First-principles data

NaLaSeS (R3m, rhombohedral) | r2SCAN+rVV10 | hole effective mass in the ab plane: 2.2 m0 | hole effective mass along the c axis: 1.2 m0
K2YNb5O15 (P4/mbm, tetragonal) | r2SCAN | hole effective mass in the ab plane: 9.8 m0 | hole effective mass along the c axis: 2.1 m0
Ag3PtRh3O8 (C2/m, monoclinic) | r2SCAN | effective mass of holes at 3° to the a-axis: 2.3 m0 | b-axis hole effective mass: 3.0 m0 | effective mass of holes at 3° to the ab-plane normal: 6.7 m0
Tl3La2US6 (C2/m) | r2SCAN+rVV10 | b-axis hole effective mass: 7.2 m0 | hole effective mass at 2 degrees from the direction perpendicular to the bc plane: 8.8 m0 | hole mass 2° off the c-axis: 27 m0
Ba3PtAl10O20 (C2/m, monoclinic) | r2SCAN | hole effective mass along the c axis: 1.1 m0 | hole effective mass perpendicular to the bc plane: 30 m0
YCrF6 (C2/m, monoclinic) | r2SCAN+U+rVV10 | hole eff. mass (19° from [10−1]): 9.3 m0 | hole eff. mass (16° from [101]): 12 m0
BiPtSbO6 (P-31c) | r2SCAN | hole effective mass in the ab plane: 2.5 m0 | hole effective mass along the c axis: 0.99 m0
Mo2P4O15 (P2_1/c, monoclinic) | r2SCAN+U | hole effective mass along the c axis: 16 m0
InAsS3 (Cmc2_1, orthorhombic) | r2SCAN+rVV10 | hole effective mass along a: 0.35 m0 | hole effective mass along the c axis: 0.84 m0 | b-axis hole effective mass: 14 m0
Ba4Fe3O10 (Cmce, orthorhombic) | r2SCAN+U | hole effective mass along a: 5.1 m0 | hole effective mass along the c axis: 6.5 m0 | b-axis hole effective mass: 23 m0
C14H10FNO2 (P2_1, monoclinic) | r2SCAN+rVV10 | hole effective mass along a: 1.3 m0
K2Zn2Be2Si3O11 (Imma) | r2SCAN | b-axis hole effective mass: 6.9 m0 | hole effective mass along a: 8.8 m0
BaLuFe4O7 (P2_1, monoclinic) | r2SCAN+U | b-axis hole effective mass: 17 m0 | effective mass of holes at 12° to the a-axis: 43 m0
K6GaP5 (Pmmn, orthorhombic) | r2SCAN+rVV10 | hole effective mass along a: 0.55 m0 | b-axis hole effective mass: 2.7 m0
BaCa3S4 (P4/mmm) | r2SCAN+rVV10 | hole effective mass in the ab plane: 0.53 m0 | hole effective mass along the c axis: 9.9 m0
Cu3TeS3Br (R3m, rhombohedral) | r2SCAN | hole effective mass in the ab plane: 1.3 m0 | hole effective mass along the c axis: 1.9 m0
LiMnVF6 (P4_2nm, tetragonal) | r2SCAN+U | hole effective mass in the ab plane: 15 m0
Tl2HfBr4F2 (C2/m, monoclinic) | r2SCAN+rVV10 | hole eff. mass (20° from [101]): 0.73 m0 | hole eff. mass (17° from [10−1]): 2.8 m0 | b-axis hole effective mass: 3.5 m0
InAlF4 (P4/mmm) | r2SCAN | hole effective mass in the ab plane: 1.9 m0 | hole effective mass along the c axis: 19 m0
PbGa2S4 (Fddd) | r2SCAN | hole effective mass along the c axis: 0.59 m0 | b-axis hole effective mass: 1.4 m0 | hole effective mass along a: 2.4 m0
V2O2(OH)3 (Cm) | r2SCAN+U+rVV10 | hole mass 3° off the c-axis: 4.4 m0 | b-axis hole effective mass: 5.8 m0 | hole effective mass at 3 degrees from the direction perpendicular to the bc plane: 22 m0
NaLiYCl5 (C2/c, monoclinic) | r2SCAN+rVV10 | hole eff. mass (8° from [10−1]): 3.7 m0 | b-axis hole effective mass: 5.0 m0 | hole eff. mass (17° from [101]): 5.7 m0
Tl2ZnBr3Cl (P21/m) | r2SCAN+rVV10 | hole eff. mass (2° from [101]): 0.45 m0 | b-axis hole effective mass: 3.2 m0 | effective mass of holes at 20° to the a-axis: 7.0 m0
cotunnite-type barium bromochloride | r2SCAN+rVV10 | b-axis hole effective mass: 1.8 m0 | hole effective mass along a: 2.5 m0 | hole effective mass along the c axis: 5.2 m0
RbSn3Cl7 (C2/m, monoclinic) | r2SCAN+rVV10 | hole eff. mass (4° from [101]): 0.81 m0 | b-axis hole effective mass: 1.3 m0 | hole eff. mass (11° from [10−1]): 4.1 m0
Li6Ni2O7 (P-1, triclinic) | r2SCAN+U | hole eff. mass (16° from [1−1−1]): 1.5 m0 | hole eff. mass (7° from [01−1]): 4.0 m0 | hole eff. mass (15° from [110]): 11 m0
KHg2PdF8 (P-1) | r2SCAN | hole eff. mass (19° from [110]): 45 m0
KHg2InF8 (P-1, triclinic) | r2SCAN | effective mass of holes at 30° to the a-axis: 2.5 m0 | hole eff. mass (14° from [011]): 10 m0 | hole eff. mass (16° from [11−1]): 17 m0
Rb3(O2)2F (Immm, orthorhombic) | r2SCAN | b-axis hole effective mass: 4.4 m0 | hole effective mass along a: 16 m0 | hole effective mass along the c axis: 22 m0
yttrium niobate (I4_1/amd, tetragonal) | r2SCAN | hole effective mass in the ab plane: 2.9 m0 | hole effective mass along the c axis: 3.2 m0
BaIn2P2 (R-3m, rhombohedral) | r2SCAN+rVV10 | hole effective mass in the ab plane: 0.45 m0 | hole effective mass along the c axis: 0.069 m0
Y3TaO7 (P-1) | r2SCAN | m_h* (19° from b): 1.8 m0 | hole mass 13° off the c-axis: 6.0 m0 | hole effective mass at 19 degrees from the direction perpendicular to the bc plane: 11 m0